Task: estimate the r2SCAN result for orthorhombic Ba3CCaN4 [Pnma].
Answer: Ba 5p electron count per atom (filled states) 5.9, occupied Ba 5p band center relative to the valence band maximum -12.61 eV, C 2p electron count per atom (filled states) 2.0, occupied C 2p band center relative to the valence band maximum -6.40 eV, N 2p electron count per atom (filled states) 4.4 and occupied N 2p band center relative to the valence band maximum -2.09 eV

Q: What does r²SCAN+U give for monoclinic NpO8S2 [C2/m]?
A: The Np 6d electron count per atom (filled states) is 1.3, the occupied Np 6d band center relative to the valence band maximum is -4.51 eV, the Np 5f electron count per atom (filled states) is 3.7, the occupied Np 5f band center relative to the valence band maximum is -0.89 eV, the S 3p electron count per atom (filled states) is 1.2 and the occupied S 3p band center relative to the valence band maximum is -6.29 eV.

Q: What does r²SCAN+U give for Nb-1212 (Cu2GdNbO8Sr2) [I4/mcm]?
A: The Nb 4d electron count per atom (filled states) is 2.5, the occupied Nb 4d band center relative to the valence band maximum is -4.52 eV, the O 2p electron count per atom (filled states) is 5.1 and the occupied O 2p band center relative to the valence band maximum is -2.82 eV.

Q: What does r²SCAN+rVV10 give for hexagonal MoSe4Te4W3 [P-6m2]?
A: The W 5d electron count per atom (filled states) is 5.1, the occupied W 5d band center relative to the valence band maximum is -2.75 eV, the Mo 4d electron count per atom (filled states) is 5.2, the occupied Mo 4d band center relative to the valence band maximum is -3.27 eV, the Te 5s electron count per atom (filled states) is 1.8 and the occupied Te 5s band center relative to the valence band maximum is -11.38 eV.

Task: estimate the r²SCAN+U result for monoclinic F6KRb2U [P21/c].
Answer: U 5f electron count per atom (filled states) 3.3, occupied U 5f band center relative to the valence band maximum -0.10 eV, F 2p electron count per atom (filled states) 5.6 and occupied F 2p band center relative to the valence band maximum -6.54 eV

Q: What does r2SCAN give for HfPdIn [P-62c]?
A: The In 5p electron count per atom (filled states) is 2.4 and the EF-referenced center of mass of the occupied In 5p partial DOS is -2.98 eV.

Task: estimate the r2SCAN result for Sc3MgZr2 [P4/mmm].
Answer: Sc 3d electron count per atom (filled states) 1.8, EF-referenced center of mass of the occupied Sc 3d partial DOS -1.03 eV, Zr 4d electron count per atom (filled states) 3.3 and EF-referenced center of mass of the occupied Zr 4d partial DOS -1.12 eV

Task: estimate the r²SCAN+rVV10 result for orthorhombic GeNa2Se4Sn [Pmn21].
Answer: Sn 5s electron count per atom (filled states) 1.8, occupied Sn 5s band center relative to the valence band maximum -5.57 eV, Sn 5p electron count per atom (filled states) 1.9, Ge 4s electron count per atom (filled states) 1.3, occupied Ge 4s band center relative to the valence band maximum -9.47 eV and Ge 4p electron count per atom (filled states) 2.2

Task: estimate the r2SCAN result for La2Ni2Zn [Immm].
Answer: Zn 3d electron count per atom (filled states) 9.9 and EF-referenced center of mass of the occupied Zn 3d partial DOS -7.28 eV

Task: estimate the r²SCAN+rVV10 result for rhombohedral Po2ScTl [R-3m].
Answer: Sc 3d electron count per atom (filled states) 1.7, EF-referenced center of mass of the occupied Sc 3d partial DOS -2.81 eV, Tl 6s electron count per atom (filled states) 1.9, EF-referenced center of mass of the occupied Tl 6s partial DOS -6.16 eV, Tl 6p electron count per atom (filled states) 1.1 and EF-referenced center of mass of the occupied Tl 6p partial DOS -5.08 eV

Q: What does r²SCAN+rVV10 give for orthorhombic AsBi2Sc3 [Fddd]?
A: The Sc 3d electron count per atom (filled states) is 1.8, the EF-referenced center of mass of the occupied Sc 3d partial DOS is -2.26 eV, the Bi 6s electron count per atom (filled states) is 1.7, the EF-referenced center of mass of the occupied Bi 6s partial DOS is -10.97 eV, the Bi 6p electron count per atom (filled states) is 3.9 and the EF-referenced center of mass of the occupied Bi 6p partial DOS is -2.46 eV.

Task: estimate the r2SCAN result for orthorhombic CuGaTi [Cmcm].
Answer: Ga 4p electron count per atom (filled states) 2.7 and EF-referenced center of mass of the occupied Ga 4p partial DOS -3.36 eV

Q: What does r²SCAN+rVV10 give for tetragonal Br6In4Sn [P4/mnc]?
A: The Br 4p electron count per atom (filled states) is 5.3 and the occupied Br 4p band center relative to the valence band maximum is -2.68 eV.

Task: estimate the r2SCAN result for hexagonal Bi2RhTi6 [P-62m].
Answer: Ti 3d electron count per atom (filled states) 2.9, EF-referenced center of mass of the occupied Ti 3d partial DOS -1.52 eV, Rh 4d electron count per atom (filled states) 8.2, EF-referenced center of mass of the occupied Rh 4d partial DOS -3.53 eV, Bi 6s electron count per atom (filled states) 1.6 and EF-referenced center of mass of the occupied Bi 6s partial DOS -12.01 eV

Q: What does r2SCAN give for orthorhombic Co2Nb2TaZr [Fmm2]?
A: The Zr 4d electron count per atom (filled states) is 3.2, the EF-referenced center of mass of the occupied Zr 4d partial DOS is -2.10 eV, the Ta 5d electron count per atom (filled states) is 4.0, the EF-referenced center of mass of the occupied Ta 5d partial DOS is -2.07 eV, the Nb 4d electron count per atom (filled states) is 4.3 and the EF-referenced center of mass of the occupied Nb 4d partial DOS is -2.02 eV.

Q: What does r2SCAN give for tetragonal CrFeGaMn [I-4m2]?
A: The Ga 4s electron count per atom (filled states) is 1.3, the EF-referenced center of mass of the occupied Ga 4s partial DOS is -7.48 eV, the Ga 4p electron count per atom (filled states) is 2.8 and the EF-referenced center of mass of the occupied Ga 4p partial DOS is -3.56 eV.